Simulation summary

Ni4TiGeO8 in F-43m
functional: r2SCAN+U
energy above the convex hull: 2 meV atom⁻¹
crystallographic density Dx: 5.62 g/cm³

Sr2PdAu3Al4 in P-4m2
functional: r²SCAN
intrinsic resistivity at 300 K: 26.0 μΩ-cm

cubic NaCl(100)/orthorhombic Sr3As4(110)
functional: r2SCAN+rVV10
interfacial work of separation: 0.309 J m⁻²
shortest nearest-neighbor distance across the interface: 2.96 Å
interface dipole: -0.539 eV

bismuth metasilicate in Cmc2_1
functional: HSE06 with spin-orbit coupling
bandgap calculated using HSE06 with SOC: 3.68 eV
HSE06 spin splitting at the valence band maximum: 0.000 meV
linear-in-k spin-splitting parameter of the valence band edge from HSE06: 0.07 eV Å
Rashba contribution to the spin texture at the valence band edge (HSE06): 83 %
fraction of the valence-band-edge spin texture along a single axis (HSE06): 87 %
overall proportion of VBM spin polarization along one axis from HSE06: 87 %

TlFeMo2O8 in Pnma
functional: r2SCAN+U
average Bader charge of Tl: 0.85 e
average Bader charge of Fe: 2.05 e
average Bader charge of Mo: 2.77 e
average Bader charge of O: -1.06 e

La3As2Se in Immm
functional: r2SCAN+rVV10
absorption cross section per unit volume of a small sphere in water from 400 to 700 nm: 9.0 μm²/μm³
absorption cross section per unit volume of a small sphere in water from 700 to 1350 nm: 14 μm²/μm³

ZrTi2Ga2 in P4/mbm
functional: r²SCAN
resistivity–mean free path product along the worst axis: 37.2 ×10⁻¹⁶ Ω m²

Ba2CuScO4 in P4/mmm
functional: r2SCAN shifted to the HSE06 gap
optical absorption edge at 1 μm⁻¹ (direct transitions only): 3.58 eV
calculated onset energy in excess of the band gap Eg: 0.13 eV
optical absorption edge at 10 μm⁻¹ (direct transitions only): 4.59 eV
direct-transition absorption coefficient α(589 nm): 0.00 per μm
limiting efficiency of a 0.5-micrometre-thick solar cell based on the direct absorption spectrum: 0.9 %